V2CuO6 in P-1 | DFT (r2SCAN) | calculated least direct gap slope with log volume 1.23 eV | log moment slope with log volume 0.09 | hydrostatic bulk modulus 14.1 GPa
C3H9ClN2O2 in P21 | r²SCAN+rVV10 | calculated least direct gap slope with log volume 0.28 eV | hydrostatic bulk modulus 18.3 GPa
PtBaO3 in P63mc | DFT (r2SCAN) | calculated least direct gap slope with log volume -1.12 eV | hydrostatic bulk modulus 68.5 GPa
Rb3BP2 in C2/c | r²SCAN+rVV10 | calculated least direct gap slope with log volume -0.34 eV | hydrostatic bulk modulus 19.9 GPa